DFT results

We ran WC on orthorhombic W2CSi (Pmm2, No. 25) and found that its cell volume V is 52.11 Å³, its number of formula units Z is 1 and its volume per atom is 13.03 Å³.
When Sr4Te3Se (P2/c) is calculated with r2SCAN+rVV10, the conventional cell volume (16 atoms) is 565.6 Å³.
When orthorhombic ZnRhSc (Cmcm, No. 63) is calculated with DFT (r2SCAN), the unit cell volume (12 atoms) is 198.2 Å³.
When C15 Ni2Lu is calculated with PET-OMAD-S (machine-learned potential), the volume of the conventional unit cell is 340.3 Å³, the number of formula units Z is 8 and the volume per atom is 14.18 Å³.
When Rh2AgAuP4O16 (C2/m) is calculated with DFT (PBEsol) (remark: doubtful), the volume of the unit cell (Z = 2) is 574.8 Å³.
When monoclinic VNb2O7 (Cm, No. 8) is calculated with r2SCAN+U+rVV10, the volume of the conventional unit cell (60 atoms) is 794.4 Å³.
We ran PBEsol+U on Zn6HfO8 (Fm-3m) and found that its cell volume V (60 atoms) is 640.6 Å³ and its volume per atom is 10.68 Å³.
We ran DFT (PBEsol) on triclinic Sn2Ba2NaK3O8 (P1, No. 1) and found that its cell volume is 271.8 Å³ and its number of formula units Z is 1.
We ran hybrid DFT (HSE06) on orthorhombic Sn2CdPb3Se6 (Amm2, No. 38) and found that its conventional cell volume is 669.4 Å³, its number of atoms in the cell is 24 and its volume per atom is 27.89 Å³.
We ran DFT (r2SCAN) on C15 Laves phase Pt2Ba and found that its unit cell volume (24 atoms) is 517.4 Å³ and its volume per atom is 21.56 Å³.
When InAlP2 (Pna21) is calculated with HSEsol, the unit cell volume is 358.9 Å³, the number of atoms in the cell is 16 and the volume per atom is 22.43 Å³.
We ran PET-OMAD-S+D3(BJ) (machine-learned potential) on monoclinic Ga2In2BAs5 (C2, No. 5) and found that its cell volume (Z = 4) is 881.6 Å³.